compound, symmetry, functional, result
Y6Ir2Sn, Immm, r²SCAN, "electrons per atom (filled shells, Y 4d) 2.0; band centre from the Fermi level (filled shells, Y 4d) -1.92 eV; electrons per atom (filled shells, Ir 5d) 8.1; band centre from the Fermi level (filled shells, Ir 5d) -2.88 eV; electrons per atom (filled shells, Sn 5s) 1.4; band centre from the Fermi level (filled shells, Sn 5s) -7.73 eV"
tetragonal Ga3Ba2Te6O16F5, "P4/mbm, tetragonal", r²SCAN, mean electron effective mass 0.61 electron masses